Computed values

We ran r2SCAN on Sc4Ni2PtAu (space group R-3m) and found that its states at Fermi level with spin-orbit coupling is 0.56 per eV per atom.

We ran r2SCAN on monoclinic V2FePt2 (space group C2/m) and found that its states at Fermi level with spin-orbit coupling is 0.89 per eV per atom and its cohesive energy with spin-orbit coupling is 5.25 eV/atom.

When hexagonal InGa4Sn (space group P6/mmm) is calculated with r2SCAN, the states at Fermi level with spin-orbit coupling is 0.40 per eV per atom.

We ran r²SCAN+rVV10 on cubic LaY6Te8 (space group Fm-3m) and found that its states at Fermi level with spin-orbit coupling is 0.39 per eV per atom.

When tetragonal VMn3Ir12 (space group P4/mmm) is calculated with r2SCAN, the states at Fermi level with spin-orbit coupling is 0.83 per eV per atom and the cohesive energy with spin-orbit coupling is 6.00 eV/atom.

We ran r2SCAN on cubic Hf3ZrN4 (space group Pm-3m) and found that its states at Fermi level with spin-orbit coupling is 0.31 per eV per atom and its cohesive energy with spin-orbit coupling is 7.24 eV/atom.

When tetragonal TaNb6W (space group P4/mmm) is calculated with r2SCAN, the states at Fermi level with spin-orbit coupling is 1.21 per eV per atom and the cohesive energy with spin-orbit coupling is 6.66 eV/atom.

When triclinic Ti5Ta5Nb2 (space group P-1) is calculated with r2SCAN, the states at Fermi level with spin-orbit coupling is 1.49 per eV per atom and the cohesive energy with spin-orbit coupling is 6.07 eV/atom.

We ran r2SCAN on rhombohedral PdAuSe2 (space group R-3m) and found that its states at Fermi level with spin-orbit coupling is 0.53 per eV per atom.

We ran r2SCAN on hexagonal Y3Mg3RhPt2 (space group P-62m) and found that its states at Fermi level with spin-orbit coupling is 0.60 per eV per atom and its cohesive energy with spin-orbit coupling is 4.54 eV/atom.

When KRhUSe3 (space group Cmcm) is calculated with r²SCAN+rVV10, the states at Fermi level with spin-orbit coupling is 0.42 per eV per atom.

When rhombohedral Ga2BiAs (space group R3m) is calculated with r²SCAN+rVV10, the states at Fermi level with spin-orbit coupling is 0.05 per eV per atom.